At the r2SCAN meta-GGA level, one gold and one strontium atom with their lattice sites swapped in Sr2AuN (Cmcm) (charge: 0) shows a defect formation energy E_form of a closely spaced antisite pair of 2.50 eV.
According to r2SCAN meta-GGA, one iron and one tellurium atom with their lattice sites swapped in Sc6FeTe2 (P-62m) (charge: 0) has a defect formation energy E_form of a closely spaced antisite pair of 1.57 eV.
At the r2SCAN meta-GGA level, one aluminum and one barium atom with their lattice sites swapped in BaAlF5 (P212121) (charge: 0) (remark: ends as another defect, in which an exchanged atom lies far from the site that it was given) shows a defect formation energy E_form of a closely spaced antisite pair of 4.45 eV.
According to r2SCAN meta-GGA, one calcium and one copper atom with their lattice sites swapped in CaCu2O4 (I41/a) (charge: 0) has a defect formation energy E_form of a closely spaced antisite pair of 4.27 eV.
At the r2SCAN meta-GGA level, one carbon and one oxygen atom with their lattice sites swapped in Bi2(CO3)3 (I213) (charge: 0) (remark: ends as another defect, in which an exchanged atom lies far from the site that it was given) shows a defect formation energy E_form of a closely spaced antisite pair of 9.45 eV.
According to r2SCAN meta-GGA, one copper and one sodium atom with their lattice sites swapped in NaCuO (I4/mmm) (charge: 0) has a defect formation energy E_form of a closely spaced antisite pair of 1.64 eV.
According to r2SCAN meta-GGA, Ag and Mg on each other's sites in GdMgAg (P-62m) (charge: 0) has a defect formation energy E_form of a closely spaced antisite pair of 0.81 eV.
At the r²SCAN+rVV10 level, one molybdenum and one sulfur atom with their lattice sites swapped in rhombohedral MoS2 (charge: 0) (remark: ends as another defect, in which an exchanged atom lies far from the site that it was given) shows a defect formation energy E_form of a closely spaced antisite pair of 8.53 eV.